First-principles data

Ti4CoZn (P4/mmm, no. 123); DFT (r2SCAN); largest spin moment within a sphere 1.24 μB
Ni2CoTeO6 (R3, no. 146); r²SCAN+U; largest spin moment within a sphere 2.59 μB
YTi2Ga4 (I4/mmm, no. 139); DFT (r2SCAN); largest spin moment within a sphere 0.76 μB
K3AgCu2Cl8 (C2/m, no. 12); r²SCAN+U+rVV10; largest spin moment within a sphere 0.46 μB
Ba2MnTiO6 (R-3m); r²SCAN+U; largest spin moment within a sphere 2.65 μB
YSc (Cm, no. 8); DFT (r2SCAN); largest spin moment within a sphere 0.30 μB
Zr3VSe6 (R-3); DFT (r2SCAN); largest spin moment within a sphere 2.25 μB
MnRh6Ir (P4/mmm, no. 123); DFT (r2SCAN); largest spin moment within a sphere 3.80 μB
NiRh4Ir4 (I4/mmm, no. 139); DFT (r2SCAN); largest spin moment within a sphere 0.46 μB
PdAlF6 (P-1, no. 2); DFT (r2SCAN); largest spin moment within a sphere 0.65 μB
MnPd6Al5 (Cmmm, no. 65); DFT (r2SCAN); largest spin moment within a sphere 4.13 μB
NaFePO4 (Pnma, no. 62); r²SCAN+U; largest spin moment within a sphere 3.48 μB; best other order less best altermagnet -2.2 meV per magnetic atom
tetragonal CeC2; DFT (r2SCAN); largest spin moment within a sphere 0.73 μB; vs measured: ordered moment = 1.74 μB (tetragonal, for Ce, 4.2 K)
Mo2Cr3B2 (C2/m, no. 12); DFT (r2SCAN); largest spin moment within a sphere 1.40 μB
Ca3Fe2Ge3O12 (Ia-3d, no. 230); r²SCAN+U; largest spin moment within a sphere 4.06 μB; best other order less best altermagnet -0.4 meV per magnetic atom
Rb2MnO3 (Cmcm, no. 63); r²SCAN+U; largest spin moment within a sphere 2.41 μB